With HSE06, we obtain for Zr4AlB7 in P-6m2, #187 a unit cell volume of 133.0 Å³, a number of atoms in the cell of 12 and a volume per atom of 11.08 Å³. With r2SCAN, we obtain for Bi3NbO7 in C222_1, #20 a unit cell volume (44 atoms) of 654.7 Å³. Calculations on MgCo6Ge6 in P6/mmm with MACE-MPA-0 (machine-learned potential) yield a unit cell volume (13 atoms) of 171.5 Å³. Calculations on Hg5Cd12SnSe6S12 in Cm, #8 with r²SCAN+rVV10 yield a cell volume of 1912 Å³ and a number of atoms in the cell of 72. Calculations on Pt2SiGe2 in Cm, #8 with HSE06 yield a cell volume (Z = 4) of 365.5 Å³. With PBE+D3(BJ), we obtain for TiSeS in P-3m1, #164 a unit cell volume (6 atoms) of 114.8 Å³ and a volume per atom of 19.14 Å³. With HSE06, we obtain for Zr3C2 in R-3c a volume of the unit cell (hexagonal axes, Z = 6) of 458.1 Å³. Calculations on Hg2Zn2S3Te in R3m with PBEsol yield a cell volume (hexagonal axes) of 581.1 Å³ and a number of formula units Z of 3. Calculations on InSbTe3 in P2/m with LDA yield a cell volume (Z = 2) of 303.6 Å³. With r²SCAN+rVV10, we obtain for YNbPd2Se5 in P3, #143 a volume of the unit cell of 1624 Å³ and a number of atoms in the cell of 72. Calculations on Sc2CoSn2 in C2/m with r2SCAN yield a unit-cell volume of 408.8 Å³ and a number of atoms in the cell of 20. Calculations on Ag5Si in P-62m, #189 with SOGGA11 yield a volume of the unit cell (6 atoms) of 108.6 Å³. With PBE+D3(BJ), we obtain for W4S5Te3 in P3m1 a cell volume (12 atoms) of 236.6 Å³. With LAK, we obtain for B2 NiAl in Pm-3m a volume of the conventional unit cell of 24.06 Å³, a number of formula units Z of 1 and a volume per atom of 12.03 Å³. With PBEsol, we obtain for VCo6Ge6 in P6/mmm, #191 a unit cell volume (13 atoms) of 160.4 Å³ and a volume per atom of 12.34 Å³. Calculations on TlFeSe2 in C2/m, #12 with r²SCAN+rVV10 yield a unit-cell volume (Z = 4) of 414.7 Å³ and a volume per atom of 25.92 Å³. Calculations on YAg2GaSi in Cmcm, #63 with HSEsol yield a cell volume (20 atoms) of 369.1 Å³ and a volume per atom of 18.45 Å³. Calculations on CuZn5 in Pmma with r2SCAN yield a unit cell volume (12 atoms) of 161.2 Å³. Calculations on TiW2CN2 in Amm2, #38 with r2SCAN yield a unit cell volume (Z = 2) of 122.4 Å³ and a volume per atom of 10.20 Å³. Calculations on Ag2TaNbO6 in R3, #146 with PET-MAD-S 1.6 (machine-learned potential) yield a volume of the conventional unit cell (hexagonal axes) of 362.9 Å³, a number of formula units Z of 3 and a volume per atom of 12.10 Å³. With PBEsol, we obtain for Ni6Si2B in P-62m, #189 a unit-cell volume of 89.64 Å³ and a number of atoms in the cell of 9. Calculations on NiAg2Al3 in P3m1, #156 with MACE-MPA-0 (machine-learned potential) yield a volume of the unit cell (6 atoms) of 93.40 Å³. With PET-OMAD-S (machine-learned potential), we obtain for B1 ScSe a cell volume V (Z = 4) of 157.1 Å³. With r²SCAN+rVV10, we obtain for Be2PH in Pmc2_1, #26 a conventional cell volume (16 atoms) of 177.9 Å³ and a volume per atom of 11.12 Å³.